First-principles data

Formula & Space group & Functional & Remark & Result \\
\hline
anatase O2Ti & #141 & rigid-ion Morse (force field) & - & unit cell volume 137.0 Å³; number of atoms in the cell 12 \\
Ti5O9(SO4) & P-1 & HSE06 & - & conventional cell volume 441.2 Å³; number of formula units Z 2; volume per atom 11.61 Å³ \\
OsN3O3Br & P63mc & PET-MAD-S 1.6+D3(BJ) (machine-learned potential) & - & unit cell volume (Z = 2) 291.5 Å³ \\
V6WY & #139 & r2SCAN & - & volume of the unit cell (Z = 2) 251.7 Å³ \\
Cu3Au-type Cu3Pt & - & PBE & - & cell volume V 52.11 Å³; number of atoms in the cell 4 \\
In8P3As5 & P2 & GFN1-xTB (tight binding) & - & unit-cell volume 439.1 Å³; number of formula units Z 1 \\
CdCuCoF6 & P-31c & PBE+U & - & volume of the unit cell 238.9 Å³; number of atoms in the cell 18 \\
CoGe2RuSr & #119 & r2SCAN & - & unit cell volume (10 atoms) 184.0 Å³ \\
Cu4P3S4 & P-1 & PBEsol & - & unit cell volume (Z = 2) 392.1 Å³ \\
MgHfZr & P-3m1 & r2SCAN & - & unit cell volume (Z = 2) 137.8 Å³ \\
NiO4Te & #13 & r²SCAN+U & - & unit-cell volume (12 atoms) 130.1 Å³ \\
Ga20O48TiY11 & #22 & PBEsol & - & cell volume V (Z = 4) 3654 Å³ \\
V3Zn2 & #139 & PET-MAD-S 1.6 (machine-learned potential) & - & volume of the conventional unit cell (10 atoms) 133.1 Å³; volume per atom 13.31 Å³ \\
Cu3Ta & #187 & r2SCAN & - & unit cell volume (4 atoms) 54.22 Å³ \\
PrPt5 & #65 & r2SCAN & - & volume of the conventional unit cell (Z = 2) 221.8 Å³ \\
Zr2SeTe2S & Cm & rVV10 & - & unit cell volume (24 atoms) 682.8 Å³ \\
Y17Zr6TiO36 & P1 & r²SCANh & - & volume of the conventional unit cell 854.4 Å³; number of formula units Z 1 \\
Ag2Cl5Zn & #15 & r²SCAN+rVV10 & - & unit cell volume (32 atoms) 803.8 Å³ \\
GaNbO4 & #14 & SevenNet-l3i5 (machine-learned potential) & - & cell volume 124.1 Å³; number of formula units Z 2 \\
Cr3Ti2W & #123 & BEEF-vdW & doubtful & cell volume V (Z = 1) 84.03 Å³; volume per atom 14.01 Å³ \\
InNbTi2 & #63 & r2SCAN & - & unit cell volume 289.6 Å³; number of formula units Z 4 \\
HfNb2O9Pb3 & #65 & LDA & - & unit cell volume 393.6 Å³; number of atoms in the cell 30 \\
MgZnSiO4 & I212121 & PBEsol & - & unit cell volume (28 atoms) 316.5 Å³ \\
BaClGaS4Sr2 & #140 & r²SCAN+rVV10 & - & unit cell volume 879.5 Å³; number of formula units Z 4 \\